With r2SCAN+rVV10, we obtain for potassium hexaiodotellurate (K2TeI6) in P21/c, no. 14 a conventional cell volume of 740.2 Å³, a number of atoms in the cell of 18 and a volume per atom of 41.12 Å³. With r2SCAN meta-GGA, we obtain for CaGeF6 in Pna21, no. 33 a cell volume of 897.9 Å³ and a number of formula units Z of 8. Calculations on PtAu4 in I4/m, no. 87 with r2SCAN meta-GGA yield a volume of the unit cell (Z = 2) of 170.2 Å³ and a volume per atom of 17.02 Å³. Calculations on VMoCSi in P3m1 with DFT-LDA yield a volume of the unit cell (Z = 1) of 45.84 Å³ and a volume per atom of 11.46 Å³. With r2SCAN meta-GGA, we obtain for ordered HgTe0.5S0.5 in P-4m2, no. 115 a unit cell volume (4 atoms) of 122.7 Å³. With r2SCAN meta-GGA, we obtain for Cs2RbKBr4 in R-3m, no. 166 a unit cell volume (hexagonal axes, 24 atoms) of 1046 Å³. With PET-MAD-S 1.6 (machine-learned potential), we obtain for InAl7 in R-3m, no. 166 a cell volume (hexagonal axes) of 413.4 Å³ and a number of formula units Z of 3. Calculations on sodium hydrosulfide (NaHS) in R3m, no. 160 with optPBE-vdW yield a unit cell volume (hexagonal axes, Z = 3) of 156.1 Å³ and a volume per atom of 17.34 Å³. With rVV10, we obtain for boron nitride (BN) in P63/mmc, no. 194 a unit cell volume of 36.67 Å³ and a number of atoms in the cell of 4. With DFT (PBEsol), we obtain for Mo3Rh in Pm-3n, no. 223 a cell volume V of 119.6 Å³, a number of atoms in the cell of 8 and a volume per atom of 14.95 Å³. Calculations on MgS in F-43m with optB88-vdW yield a cell volume of 182.6 Å³ and a number of formula units Z of 4. With rVV10, we obtain for Pb4Te2BrCl3 in Cm a volume of the conventional unit cell of 667.8 Å³ and a number of formula units Z of 2. Calculations on MnTaOF5·4H2O in P21, no. 4 with r2SCAN+U+rVV10 yield a cell volume (Z = 2) of 398.0 Å³ and a volume per atom of 9.950 Å³. Calculations on Ac4N2Te2Se in C2/m, no. 12 with r2SCAN+rVV10 yield a unit-cell volume (18 atoms) of 540.7 Å³. With DFT-LDA, we obtain for Ta2NbCN2 in Amm2, no. 38 a cell volume V of 134.9 Å³ and a number of atoms in the cell of 12. With DFT (PBEsol), we obtain for ScBiFe2O6 in R3, no. 146 a volume of the unit cell (hexagonal axes, Z = 3) of 329.8 Å³. With r2SCAN meta-GGA, we obtain for cubic barium titanate in Pm-3m, no. 221 a volume of the unit cell of 63.88 Å³ and a number of atoms in the cell of 5. With PBE+D3(BJ), we obtain for 3R-MoSSe in R3m a conventional cell volume (hexagonal axes) of 165.5 Å³, a number of atoms in the cell of 9 and a volume per atom of 18.38 Å³. Calculations on C18H14ClNO3 in P21 with r2SCAN+rVV10 yield a cell volume of 720.8 Å³, a number of formula units Z of 2 and a volume per atom of 9.740 Å³. With HSE06 hybrid DFT, we obtain for SrCaScAgTe4 in P2/m, no. 10 a unit cell volume (8 atoms) of 245.1 Å³ and a volume per atom of 30.63 Å³. With SevenNet-0 (machine-learned potential), we obtain for ScCu5 in F-43m, no. 216 a unit-cell volume (24 atoms) of 325.2 Å³. Calculations on Mn3Pt7 in C2/m, no. 12 with PET-OMat-S (machine-learned potential) yield a conventional cell volume of 301.8 Å³ and a number of atoms in the cell of 20. Calculations on Ba2PdAl2 in R-3m, no. 166 with r2SCAN meta-GGA yield a volume of the unit cell (hexagonal axes, 15 atoms) of 503.0 Å³. Calculations on LiCa3Mg in R-3m, no. 166 with r2SCAN+rVV10 yield a cell volume V (hexagonal axes) of 1019 Å³ and a number of atoms in the cell of 30.